We ran r2SCAN+U on NiP2O5F2 (space group C2) and found that its volume of the conventional unit cell (20 atoms) is 261.2 Å³ and its volume per atom is 13.06 Å³.

When orthorhombic Sc3Ga2Ge3 (space group Cmcm) is calculated with DFT (r2SCAN), the volume of the conventional unit cell is 585.3 Å³, the number of atoms in the cell is 32 and the volume per atom is 18.29 Å³.

We ran SCAN on orthorhombic InGa4P2As3 (space group Imm2) and found that its volume of the conventional unit cell is 453.4 Å³ and its number of formula units Z is 2.

We ran DFT (r2SCAN) on CsBa2Bi2O7 (space group I4/mmm) and found that its volume of the conventional unit cell is 420.2 Å³ and its number of atoms in the cell is 24.

When tetragonal Lu3ScZn2In2 (space group I4mm) is calculated with DFT (r2SCAN), the volume of the conventional unit cell (Z = 2) is 352.3 Å³.

When monoclinic HfSnO4 (space group P2/c) is calculated with HSE06+D3, the volume of the conventional unit cell (12 atoms) is 142.1 Å³ and the volume per atom is 11.84 Å³.

When tetragonal BaSr11 (space group P4/mmm) is calculated with DFT (r2SCAN), the volume of the conventional unit cell (12 atoms) is 698.8 Å³ and the volume per atom is 58.23 Å³.

When hexagonal Mg2Hg (space group P6222) is calculated with DFT (r2SCAN), the volume of the conventional unit cell (Z = 3) is 189.3 Å³.

When Sc3Ti4WN8 (space group R-3m) is calculated with DFT (r2SCAN), the volume of the conventional unit cell (hexagonal axes) is 485.3 Å³ and the number of atoms in the cell is 48.

We ran DFT-PBE on SnPbTe2 (space group P4/mmm) and found that its volume of the conventional unit cell is 136.6 Å³, its number of formula units Z is 1 and its volume per atom is 34.15 Å³.

When RuCuO4 (space group P21/c) is calculated with DFT (r2SCAN), the volume of the conventional unit cell (12 atoms) is 120.7 Å³.

We ran r2SCAN+rVV10 on trigonal PtSi2As4 (space group P-3) and found that its volume of the conventional unit cell (Z = 8) is 1186 Å³.